| Crystal | Symmetry | Method | Result |
|---|---|---|---|
| Zn$_2$Mg$_3$Se$_5$ | R-3m | MACE-MPA-0 (machine-learned potential) | volume of the unit cell (hexagonal axes) 606.1 Å³; number of formula units Z 3; volume per atom 20.20 Å³ |
| V$_2$Li$_7$O$_2$Br$_9$ | Immm | r²SCAN+U+rVV10 | volume of the unit cell 772.0 Å³; number of formula units Z 2 |